Simulation summary

Formula  Space group  Functional  Remark  Result
MgAuZn2  I4/mmm  PET-MAD-S 1.6 (machine-learned potential)  -  volume of the conventional unit cell 126.4 Å³; number of atoms in the cell 8
beta-TiPt  -  DFT-PBEsol  -  cell volume V 30.92 Å³; number of atoms in the cell 2
zirconium(IV) sulfide  Pca2_1, #29  DFT (LDA)  -  unit cell volume 227.5 Å³; number of formula units Z 4
Cr10W  C2/m, #12  DFT-r2SCAN  -  conventional cell volume (22 atoms) 259.5 Å³
BiAgO2  Pmc2_1, #26  PET-OMAD-S+D3(BJ) (machine-learned potential)  doubtful: it relaxed to a cell whose proportions differ from the given one's by over 8%  volume of the conventional unit cell 115.3 Å³; number of formula units Z 2
Sr2Ni5B4  C2/m  DFT-r2SCAN  -  unit cell volume 279.2 Å³; number of atoms in the cell 22
SrZrO3  Pnma  rigid-ion Morse (force field)  -  unit cell volume 280.5 Å³; number of atoms in the cell 20; volume per atom 14.03 Å³
YAuS2  P3m1, #156  DFT-r2SCAN  -  unit cell volume 97.61 Å³; number of atoms in the cell 4; volume per atom 24.40 Å³
LuLaNa2S4  C2/m, #12  PET-OMat-S+D3(BJ) (machine-learned potential)  -  unit cell volume 362.8 Å³; number of formula units Z 2
InGaAgLa  F-43m, #216  vdW-DF3-opt2  -  unit cell volume 368.8 Å³; number of formula units Z 4; volume per atom 23.05 Å³
Bi3Ti8Hf4Sb  Cm, #8  DFT-r2SCAN  -  conventional cell volume (32 atoms) 645.5 Å³; volume per atom 20.17 Å³
NiMn3Y2Si4  P-4m2, #115  DFT-PBEsol  -  cell volume 149.2 Å³; number of formula units Z 1; volume per atom 14.92 Å³
C3Si  Pmma  SevenNet-l3i5 (machine-learned potential)  doubtful: it relaxed to a cell whose proportions differ from the given one's by over 8%  volume of the conventional unit cell (Z = 2) 64.09 Å³; volume per atom 8.012 Å³
ScMnO3  R3, #146  DFT-r2SCAN  -  unit cell volume (hexagonal axes) 324.9 Å³; number of formula units Z 6; volume per atom 10.83 Å³
U2W3Si4  P21/c  DFT-r2SCAN  -  volume of the unit cell (18 atoms) 301.5 Å³
Zn4AgAu2  C2/m, #12  DFT-PBEsol  -  cell volume 226.8 Å³; number of atoms in the cell 14